Simulation summary

At the HSE06 hybrid DFT level, CuGeSe₃ in P2₁/m, monoclinic shows a computed band gap of 0.0 eV.

According to r2SCAN meta-GGA, AgCd2AlTe4 in I-42m (at 6 GPa) has a computed band gap of 1.8 eV.